Compound & Space group & System & Theory & Result \\
\hline
PtCo4Ti & F-43m & (111)-plane biaxial strain: -0.5% & PBEsol+DMFT & γ 73.08 mJ/(mol K²) \\
WCrYO6 & P312 & - & a learned potential, harmonic, on a structure that the potential relaxed and DFT didn't & upper-to-lower edge frequency ratio of the lowest phonon band gap (machine-learning potential, 1 if no gap) 1.19; zero-point energy from a machine-learned potential 71.9 meV per atom; vibrational contribution to the entropy at T = 298 K (ML potential) 162.0 J/(mol K) \\